Simulation summary

r2SCAN predicts that Ti6CN5 (C2/m, no. 12) has an energy above the ground-state hull of 0.0 meV atom⁻¹, a cohesion energy of 6.78 eV atom⁻¹, a Fermi-level density of states of 0.34 per eV per atom, a band-structure Sommerfeld coefficient γ_band of 9.7 mJ/(mol K²) and a D_calc of 5.33 g/cc.
r²SCAN+rVV10 gives AgCuCdSnSe4 (I-4, no. 82) a CV,m at 50 K of 87.2 J/(mol K), a CV,m at 100 K of 147.2 J/(mol K), a CV,m at 200 K of 183.2 J/(mol K), a CV,m at 298 K of 192.0 J/(mol K), a CV,m at 600 K of 197.6 J/(mol K) and a CV,m at 1000 K of 199.2 J/(mol K).
PBEsol+DMFT gives CoCu3 (I4/mmm, no. 139) a Sommerfeld coefficient γ of 60.20 mJ/(mol K²).
r²SCAN+U predicts that Mn2(HPO3)F2 (Pnma, no. 62) has a vibrational entropy S_vib at T = 50 K of 10.8 J/(mol K), a vibrational entropy S_vib at T = 100 K of 45.0 J/(mol K), a vibrational entropy S_vib at T = 200 K of 116.1 J/(mol K), a vibrational entropy S_vib at T = 298 K of 173.7 J/(mol K), a vibrational entropy S_vib at T = 600 K of 297.9 J/(mol K) and a vibrational entropy S_vib at T = 1000 K of 400.5 J/(mol K).
r²SCAN, harmonic predicts that Lu2Ta3N4 (P63/mmc) has a ratio of the upper to the lower edge of the first phononic band gap (r2SCAN, 1 if gapless) of 2.21, an E_ZPE (r2SCAN) of 60.3 meV atom⁻¹ and an entropy of lattice vibrations at 298 K at the r2SCAN level of 201.6 J/(mol K).
r2SCAN predicts that MnRhPdCu (Pma2, no. 28) has an energy above the ground-state hull of 49 meV atom⁻¹, a cohesion energy of 4.41 eV atom⁻¹, a Fermi-level density of states of 0.71 per eV per atom, a band-structure Sommerfeld coefficient γ_band of 6.72 mJ/(mol K²) and a D_calc of 9.99 g/cc.
r²SCAN+rVV10 predicts that a-Zn-Sn-In-O (cation ratio Zn:Sn:In = 64:31:5) (remark: a learned potential made the glass) has a vibrational entropy at 300 K of 2.66 k_B per atom and a zero-point energy of 61.6 meV atom⁻¹.
r2SCAN gives Ba3Au2In7 (R-3m, no. 166) an energy above the ground-state hull of 80 meV atom⁻¹, a cohesion energy of 3.04 eV atom⁻¹, a Fermi-level density of states of 0.50 per eV per atom, a band-structure Sommerfeld coefficient γ_band of 14.0 mJ/(mol K²), a D_calc of 7.84 g/cc and an energy of formation including the spin-orbit interaction of -0.564 eV atom⁻¹.
r2SCAN predicts that Al4As2O9 (Pbam, no. 55) has a CV,m at 50 K of 20 J/(mol K), a CV,m at 100 K of 75 J/(mol K), a CV,m at 200 K of 183 J/(mol K), a CV,m at 298 K of 252 J/(mol K), a CV,m at 600 K of 333 J/(mol K) and a CV,m at 1000 K of 358 J/(mol K).
r2SCAN predicts that ScPtGa (P-62m, no. 189) has an energy above the ground-state hull of 0.0 meV atom⁻¹, a cohesion energy of 5.33 eV atom⁻¹, a Fermi-level density of states of 0.69 per eV per atom, a band-structure Sommerfeld coefficient γ_band of 4.86 mJ/(mol K²), a D_calc of 9.94 g/cc and an energy of formation including the spin-orbit interaction of -1.142 eV atom⁻¹.
r2SCAN gives Y5Ga3 (P4/ncc, no. 130) an energy above the ground-state hull of 10 meV atom⁻¹, a cohesion energy of 4.24 eV atom⁻¹, a Fermi-level density of states of 0.68 per eV per atom, a band-structure Sommerfeld coefficient γ_band of 12.88 mJ/(mol K²) and a D_calc of 5.24 g/cc.
r2SCAN predicts that Sc4GaAsSe2 (P2/m) has an energy above the ground-state hull of 55 meV atom⁻¹, a cohesion energy of 4.84 eV atom⁻¹, a Fermi-level density of states of 0.24 per eV per atom, a band-structure Sommerfeld coefficient γ_band of 4.48 mJ/(mol K²) and a D_calc of 4.83 g/cc.